Computed values

CsSc5S8 (C2/m)
functional: DFT-r2SCAN
rms displacement at 298 K (S, a): 0.090 Å
rms displacement at 298 K (S, b): 0.086 Å
rms displacement at 298 K (S, c): 0.094 Å

K2Mn3S4 (P2/c)
functional: DFT-r2SCAN
rms displacement at 298 K (S, a): 0.118 Å
rms displacement at 298 K (S, b): 0.120 Å
rms displacement at 298 K (S, c): 0.119 Å

CaSn2O5 (Cmcm)
functional: DFT-r2SCAN
rms displacement at 298 K (Ca, a): 0.086 Å
rms displacement at 298 K (Ca, b): 0.075 Å
rms displacement at 298 K (Ca, c): 0.065 Å
rms displacement at 298 K (Sn, a): 0.067 Å
rms displacement at 298 K (Sn, b): 0.064 Å
rms displacement at 298 K (Sn, c): 0.062 Å

CaMg2SbN (P4/mmm)
functional: DFT-r2SCAN
rms displacement at 298 K (N, c): 0.073 Å
rms displacement at 298 K (N, perpendicular to c): 0.081 Å

CsGa3S5 (P21/c)
functional: r2SCAN+rVV10
rms displacement at 298 K (Cs, a): 0.145 Å
rms displacement at 298 K (Cs, b): 0.166 Å
rms displacement at 298 K (Cs, c): 0.166 Å
rms displacement at 298 K (Ga, a): 0.113 Å
rms displacement at 298 K (Ga, b): 0.107 Å
rms displacement at 298 K (Ga, c): 0.109 Å

CH3KN2O (Pbca)
functional: r2SCAN+rVV10
rms displacement at 298 K (H, a): 0.179 Å
rms displacement at 298 K (H, b): 0.203 Å
rms displacement at 298 K (H, c): 0.183 Å

CaPdAsO6 (P312)
functional: DFT-r2SCAN
rms displacement at 298 K (Ca, c): 0.078 Å
rms displacement at 298 K (Ca, perpendicular to c): 0.089 Å
rms displacement at 298 K (Pd, c): 0.071 Å
rms displacement at 298 K (Pd, perpendicular to c): 0.059 Å
rms displacement at 298 K (As, c): 0.075 Å
rms displacement at 298 K (As, perpendicular to c): 0.066 Å

Zn2Ni3O8 (C2/m)
functional: r2SCAN+U
rms displacement at 298 K (Zn, a): 0.075 Å
rms displacement at 298 K (Zn, b): 0.073 Å
rms displacement at 298 K (Zn, c): 0.079 Å
rms displacement at 298 K (Ni, a): 0.061 Å
rms displacement at 298 K (Ni, b): 0.056 Å
rms displacement at 298 K (Ni, c): 0.053 Å

CuIrSiS4 (Imma)
functional: DFT-r2SCAN
rms displacement at 298 K (Cu, a): 0.086 Å
rms displacement at 298 K (Cu, b): 0.099 Å
rms displacement at 298 K (Cu, c): 0.093 Å
rms displacement at 298 K (Ir, a): 0.055 Å
rms displacement at 298 K (Ir, b): 0.052 Å
rms displacement at 298 K (Ir, c): 0.053 Å

lithium hexafluoroaurate (LiAuF6) (R-3)
functional: DFT-r2SCAN
rms displacement at 298 K (Li, c): 0.142 Å
rms displacement at 298 K (Li, perpendicular to c): 0.145 Å
rms displacement at 298 K (Au, c): 0.097 Å
rms displacement at 298 K (Au, perpendicular to c): 0.103 Å
rms displacement at 298 K (F, c): 0.136 Å
rms displacement at 298 K (F, perpendicular to c): 0.134 Å

BaGdCuSe3 (Cmcm)
functional: r2SCAN+rVV10
rms displacement at 298 K (Cu, a): 0.130 Å
rms displacement at 298 K (Cu, b): 0.120 Å
rms displacement at 298 K (Cu, c): 0.115 Å
rms displacement at 298 K (Se, a): 0.089 Å
rms displacement at 298 K (Se, b): 0.095 Å
rms displacement at 298 K (Se, c): 0.096 Å

TaCrP (Pnma)
functional: DFT-r2SCAN
rms displacement at 298 K (P, a): 0.057 Å
rms displacement at 298 K (P, b): 0.054 Å
rms displacement at 298 K (P, c): 0.060 Å

Zn3B7O13F (R3c)
functional: DFT-r2SCAN
rms displacement at 298 K (F, c): 0.107 Å
rms displacement at 298 K (F, perpendicular to c): 0.091 Å

Tb3ONSe2 (C2/m)
functional: DFT-r2SCAN
rms displacement at 298 K (N, a): 0.075 Å
rms displacement at 298 K (N, b): 0.076 Å
rms displacement at 298 K (N, c): 0.084 Å
rms displacement at 298 K (Se, a): 0.107 Å
rms displacement at 298 K (Se, b): 0.077 Å
rms displacement at 298 K (Se, c): 0.088 Å

delta-manganese orthogermanate
functional: r2SCAN+U
rms displacement at 298 K (O, a): 0.073 Å
rms displacement at 298 K (O, b): 0.075 Å
rms displacement at 298 K (O, c): 0.071 Å

NaGdO2 (I4_1/amd)
functional: DFT-r2SCAN
rms displacement at 298 K (Na, c): 0.206 Å
rms displacement at 298 K (Na, perpendicular to c): 0.084 Å
rms displacement at 298 K (Gd, c): 0.069 Å
rms displacement at 298 K (Gd, perpendicular to c): 0.068 Å
rms displacement at 298 K (O, c): 0.090 Å
rms displacement at 298 K (O, perpendicular to c): 0.079 Å

vanadium monosulfide (VS) (P6_3/mmc)
functional: DFT-r2SCAN
rms displacement at 298 K (V, c): 0.072 Å
rms displacement at 298 K (V, perpendicular to c): 0.076 Å
rms displacement at 298 K (S, c): 0.074 Å
rms displacement at 298 K (S, perpendicular to c): 0.070 Å